1. tetragonal Pb2TiTaO6 in P4/mmm, #123: MACE-MPA-0 (machine-learned potential) unit-cell volume (Z = 1) 132.7 Å³, volume per atom 13.27 Å³
2. trigonal CsKPH in P3m1, #156: DFT (r2SCAN) unit-cell volume 126.9 Å³, number of formula units Z 1, volume per atom 31.71 Å³